DFT results

r²SCAN+rVV10 predicts that Na2TiI6 in #14 has a volume of the unit cell of 620.1 Å³, a number of formula units Z of 2 and a volume per atom of 34.45 Å³.

EAM (force field) gives Cu in #139 a volume of the unit cell of 23.64 Å³, a number of atoms in the cell of 2 and a volume per atom of 11.82 Å³.

EAM (force field) gives MoCoNiCu in #119 a volume of the unit cell (Z = 2) of 98.39 Å³ and a volume per atom of 12.30 Å³.

PET-MAD-S 1.6 (machine-learned potential) predicts that Sn2GeN4 in #74 has a volume of the unit cell (28 atoms) of 338.5 Å³.

r2SCAN meta-GGA predicts that Ho3Ag4Sn4 in #71 has a volume of the unit cell (Z = 2) of 503.6 Å³ and a volume per atom of 22.89 Å³.

DFT (PBEsol) predicts that BaSrTi2O6 in Fm-3m has a volume of the unit cell of 486.5 Å³, a number of atoms in the cell of 40 and a volume per atom of 12.16 Å³.

r²SCAN+D3(BJ) gives MgSnSi2O6 in #146 a volume of the unit cell (hexagonal axes, Z = 3) of 382.3 Å³.

MACE-MPA-0 (machine-learned potential) gives Pb2Si3C3Sn2 in #160 a volume of the unit cell (hexagonal axes, 30 atoms) of 618.0 Å³.